strontium palladium silicide (SrPd<sub>4</sub>Si) (Pmma, orthorhombic) by r²SCAN → Sr 4d partial density of states at the Fermi level per eV per Sr atom 0.35, Pd 4d partial density of states at the Fermi level per eV per Pd atom 0.17, Si 3p partial density of states at the Fermi level per eV per Si atom 0.25
intermetallic Sc<sub>4</sub>RhPd<sub>2</sub>In (R-3m, rhombohedral) by r²SCAN → Sc 3d partial density of states at the Fermi level per eV per Sc atom 0.44, Rh 4d partial density of states at the Fermi level per eV per Rh atom 0.25, Pd 4d partial density of states at the Fermi level per eV per Pd atom 0.20, In 5s partial density of states at the Fermi level per eV per In atom 0.016, In 5p partial density of states at the Fermi level per eV per In atom 0.46
intermetallic LiCaSn (P-6m2, hexagonal) by r²SCAN → Ca 3d partial density of states at the Fermi level per eV per Ca atom 0.29, Sn 5s partial density of states at the Fermi level per eV per Sn atom 0.007, Sn 5p partial density of states at the Fermi level per eV per Sn atom 0.67
Li7Cu6O12 (P-1) by r²SCAN → Cu 3d partial density of states at the Fermi level per eV per Cu atom 0.29, O 2p partial density of states at the Fermi level per eV per O atom 0.18
Ba<sub>4</sub>AuAsO (Cmcm, orthorhombic) by r²SCAN+rVV10 → Ba 5d partial density of states at the Fermi level per eV per Ba atom 0.38, Au 5d partial density of states at the Fermi level per eV per Au atom 0.019, As 4s partial density of states at the Fermi level per eV per As atom 0.005, As 4p partial density of states at the Fermi level per eV per As atom 0.087, O 2p partial density of states at the Fermi level per eV per O atom 0.014
intermetallic TaCrPt<sub>14</sub> (P4/mmm, tetragonal) by r²SCAN → Ta 5d partial density of states at the Fermi level per eV per Ta atom 0.28, Cr 3d partial density of states at the Fermi level per eV per Cr atom 0.82, Pt 5d partial density of states at the Fermi level per eV per Pt atom 0.95
radium magnesium germanide (RaMgGe) (P4/nmm, tetragonal) by r²SCAN → Ra 6d partial density of states at the Fermi level per eV per Ra atom 0.077, Ge 4s partial density of states at the Fermi level per eV per Ge atom 0.001, Ge 4p partial density of states at the Fermi level per eV per Ge atom 0.15
yttrium bismuth selenide (Y<sub>5</sub>BiSe<sub>5</sub>) (C2/m, monoclinic) by r²SCAN+rVV10 → Y 4d partial density of states at the Fermi level per eV per Y atom 0.57, Bi 6s partial density of states at the Fermi level per eV per Bi atom 0.003, Bi 6p partial density of states at the Fermi level per eV per Bi atom 0.094, Se 4p partial density of states at the Fermi level per eV per Se atom 0.054